DFT results

Au₂Ga₂S₃Se (P3m1), at 3 GPa / r2SCAN+rVV10 / average volume per atom 22 Å³/atom